First-principles data

Formula  Symmetry  Functional  Net magnetic moment [μB per formula unit]
Ti6MnGe  Pmna  r²SCAN  0.00
BeAl2SiAs4  I-42m  r2SCAN+rVV10  0.00
Ni3Pt6InSn2Sb6  P-62m  r²SCAN  0.00
SrLuCuTe3  Cmcm  HSE  0.00